DFT results

formula; symmetry; case; method; remark; result
CeCo12B6; #166; -; r2SCAN; doubtful; "DOS within ~0.4 eV of E_F 0.730 states/eV per atom; spin polarisation in the vicinity of the Fermi level -39.54 %; maximum atom-resolved spin moment 1.261 μ_B"
Hf3CP; Cmcm; B substituting for C, 1 in 6; PBEsol; -; DOS within ~0.4 eV of E_F 0.402 states/eV per atom
Ag2GeS3; #44; -; PBEsol; -; DOS within ~0.4 eV of E_F 0.137 states/eV per atom
orthorhombic MnAl6; -; molybdenum atom occupying a manganese lattice site (Mo_Mn), 1 in 4; r2SCAN; -; DOS within ~0.4 eV of E_F 0.341 states/eV per atom
Mg4Au3As; #166; cadmium atom occupying a gold lattice site (Cd_Au) (14-fold site), 1 in 12; SOGGA; -; DOS within ~0.4 eV of E_F 0.283 states/eV per atom
ordered MnPd2Si0.5Ge0.5; #38; spins alternating (100) planes; PBEsol; -; "DOS within ~0.4 eV of E_F 0.461 states/eV per atom; maximum atom-resolved spin moment 3.770 μ_B; energy relative to the FM-initialized state 6.00 meV per Mn atom"
NbSeS; R3m; 1 + 1 superlattice; rev-vdW-DF2; -; DOS within ~0.4 eV of E_F 0.546 states/eV per atom
La3Pt4Ge4; Immm; neutral Ge vacancy (3-fold site), 33-atom cell; HSE06; -; DOS within ~0.4 eV of E_F 0.503 states/eV per atom
TiW3; #12; -; HSE06; -; DOS within ~0.4 eV of E_F 0.575 states/eV per atom
NbMoSn2S8; #25; neutral niobium-on-tin antisite (Nb_Sn) (site 2 of 2), 24-atom cell; rev-vdW-DF2; -; DOS within ~0.4 eV of E_F 0.494 states/eV per atom
AuAg2Zn; #12; -; HSE06; -; DOS within ~0.4 eV of E_F 0.248 states/eV per atom
PtSSe; P3m1; neutral Se interstitial, 36-atom cell; rev-vdW-DF2; -; DOS within ~0.4 eV of E_F 0.235 states/eV per atom
Fe8Au; #12; -; HSE06; -; "DOS within ~0.4 eV of E_F 0.400 states/eV per atom; spin polarisation in the vicinity of the Fermi level -45.60 %; maximum atom-resolved spin moment 3.091 μ_B"
Sc4P3Te; P63/mmc; -; r2SCAN; -; DOS within ~0.4 eV of E_F 0.264 states/eV per atom
Cd2Al; #71; -; r2SCAN; -; DOS within ~0.4 eV of E_F 0.338 states/eV per atom
Ti2Ru4PtAl3; #160; neutral platinum-on-ruthenium antisite (Pt_Ru) (site 2 of 4), 30-atom cell; r2SCAN+SOC; -; DOS within ~0.4 eV of E_F 0.212 states/eV per atom